{"compound": "monoclinic Cu2Al2Se3S(001) surface", "space_group": "No. 5", "method": "r2SCAN+rVV10", "surface energy [J/m²]": 0.66}